DFT results

GGA-PBEsol run on Ta2VFe2Co (C2/m) finished: ΔH_mix relative to Ta2VFe3 (R-3m) and Ta2VCo3 (R-3m) = -1.157 meV atom⁻¹, VRH Poisson's ratio = 0.309, longitudinal sound velocity vl (polycrystalline) = 5.668 km/s, transverse sound velocity vt of the polycrystalline aggregate = 2.981 km/s, Debye characteristic temperature from elastic data = 424.1 K